compound	method	remark	result
Yb₃Si₅ deposited on 4H-SiC(0001̄)	r²SCAN with HSE06 band edges	this method failed its lab check	φBn 1.95 eV; φBp 1.19 eV
C14 Laves phase HoTc₂	r²SCAN	-	400–700 nm absorption cross section per volume of a sphere in water in the small-particle limit 11 μm²/μm³; 700–1350 nm absorption cross section per volume of a sphere in water in the small-particle limit 3.0 μm²/μm³